{"compound": "monoclinic WMoP₂Sb₂", "space_group": "#8", "method": "MACE-MPA-0 (machine-learned potential)", "volume of the conventional unit cell [Å³]": 213.7, "number of formula units Z": 2}
{"compound": "monoclinic Ti₃MoAl₈", "space_group": "#8", "method": "PBEsol", "volume of the conventional unit cell (24 atoms) [Å³]": 369.1}